DFT results

HSE06+SOC predicts that the Hg₀.₃₇₅Mg₀.₆₂₅Se₀.₇₅Te₀.₂₅/Hg₀.₃₇₅Cd₀.₆₂₅S₀.₆₂₅Te₀.₃₇₅ heterojunction, pseudomorphic on CdS₀.₂₅Se₀.₇₅(001) has a conduction band discontinuity ΔEc (positive if higher in the second layer) of -0.455 eV, a valence band discontinuity ΔEv (positive if higher in the first layer) of -0.215 eV, a calculated bandgap of the first layer of 1.406 eV and a calculated bandgap of the second layer of 0.737 eV.
r2SCAN predicts that orthorhombic Co₅Y₂B₄ (#69) has a compression modulus of 192 GPa.
r²SCAN+rVV10 shifted to the HSE06 gap predicts that SrCdIn2Cl6 (P4mm) has an ordinary index no at 589 nm (E ⊥ c) of 1.92 and a refractive index nc at 589 nm of 1.89.
r2SCAN predicts that a (001)-oriented surface of monoclinic MoCu₃La₄O₁₂ (#11) (O termination above La₂MoO₅, from the bulk band edges) has a surface ionisation energy of 5.42 eV.
HSE06+SOC gives BaYAgSe3 (Cmcm) a S (undoped, τ ∝ 1/DOS, 900 K) of -267 μV/K.
HSE06 gives cubic BiMg₆SbN (#216) (ε_biax = +2% in the (001) plane) a DOS within ~0.2 eV of EF of 0.313 states/eV per atom.
r2SCAN gives tetragonal PdLiRb₂F₆ (#139) a largest magnetic moment from the spin density integrated over an atomic sphere of 0.61 μ_B.
r²SCAN+SOC gives electrons in cubic SnIrNb (#216) (remark: The undoped crystal's own electrons and holes change the coefficient by 10 μV/K or more up to 10¹⁸ per cm³ at 900 K, and the second set's often at heavier doping and lower temperature too. Those values hang on the gap, and on giving electrons and holes the same relaxation time. HSE06 gives these bands a gap of 1.24 eV) a Seebeck coefficient (1e+18 cm⁻³ doping, 300 K) of -435 μV/K, a Seebeck coefficient (1e+19 cm⁻³ doping, 300 K) of -242 μV/K, a Seebeck coefficient (1e+20 cm⁻³ doping, 300 K) of -88 μV/K and a Seebeck coefficient (1e+21 cm⁻³ doping, 300 K) of -28 μV/K.
HSE06 gives Bi2Sb2SeTe5 (Imm2) a calculated band gap of 0.00 eV.
r2SCAN gives tetragonal Mn₄ZrSi₂ (#136) a density of 6.14 g/cm3, an energy relative to the most stable decomposition products of 39 meV per atom, an atomization energy per atom of 4.44 eV atom⁻¹ and an electronic density of states at the Fermi level N(EF) of 0.49 per eV per atom.
r²SCAN+rVV10 gives YFeB (P4/nmm) a density of 5.47 g/cm3.
r²SCAN+rVV10 predicts that the neutral Zn vacancy in cubic ZnPtCoMn (#216) (32-atom host supercell) has a DOS within ~0.4 eV of EF of 0.656 states/eV per atom, a degree of spin polarisation around EF of -39.89 %, a cell spin magnetic moment of 41.91 μ_B and a largest on-site spin moment of 3.865 μ_B.
PET-OMat-S (machine-learned potential) predicts that tetragonal In₄PdNi (#123) has an arithmetic mean of the Voigt and Reuss shear moduli of 26.27 GPa, an E_VRH of 70.38 GPa, an elastic modulus C11 of 107.8 GPa, an elastic modulus C12 of 55.37 GPa, an elastic modulus C13 of 56.22 GPa and an elastic modulus C33 of 106.7 GPa.
r2SCAN predicts that hexagonal ZnNa₆O₄ (#186) has an electron effective mass m* of 0.35 m0.
HSE06 predicts that orthorhombic Pd₂Nb (#71) has a DOS within ~0.4 eV of EF of 0.502 states/eV per atom.
r²SCAN+rVV10 gives amorphous Sn39Ga22Zn22Al17 oxide (remark: a learned potential made the glass) a cv (harmonic, 100 K) of 0.182 J g⁻¹ K⁻¹, a cv (harmonic, 150 K) of 0.276 J g⁻¹ K⁻¹, a cv (harmonic, 200 K) of 0.351 J g⁻¹ K⁻¹, a cv (harmonic, 250 K) of 0.408 J g⁻¹ K⁻¹, a cv (harmonic, 300 K) of 0.450 J g⁻¹ K⁻¹ and a cv (harmonic, 400 K) of 0.506 J g⁻¹ K⁻¹.